According to AFQMC on cohesion (against r2SCAN), rocksalt ScN [Fm3̄m] has an auxiliary-field quantum Monte Carlo correction to the cohesive energy of -0.19 eV/atom.